r²SCAN predicts that LaYN2 [Pna21] has a conventional cell volume (16 atoms) of 312.0 Å³ and a volume per atom of 19.50 Å³.
r²SCAN+rVV10 predicts that CuPdSn2S6 [Cm] has a conventional cell volume of 460.3 Å³ and a number of atoms in the cell of 20.
PBEsol gives argutite (GeO2) a conventional cell volume of 56.55 Å³, a number of formula units Z of 2 and a volume per atom of 9.426 Å³.
SevenNet-0 (machine-learned potential) predicts that Ta2Ni3PdAu2 [C222] has a conventional cell volume of 234.1 Å³ and a number of atoms in the cell of 16.
r²SCAN predicts that B2 PdAl [Pm-3m] has a conventional cell volume (Z = 1) of 28.42 Å³.
r²SCAN gives ordered Hg0.2Zn0.8O [C2/c] a conventional cell volume (40 atoms) of 520.4 Å³.
r²SCAN+rVV10 predicts that Bi2O5 [C2/c] has a conventional cell volume (Z = 4) of 371.6 Å³.
SevenNet-l3i5 (machine-learned potential) predicts that Co3PdSi4 [R3] has a conventional cell volume (hexagonal axes) of 281.9 Å³ and a number of formula units Z of 3.